Cd1 Ir1 O6 Sr3 [R-3c]
functional: r2SCAN meta-GGA
Ir local moment: 0.46 μB

rhombohedral CsGeBr3 [R3m]
functional: rev-vdW-DF2
ΔH_f: -1.2 eV/atom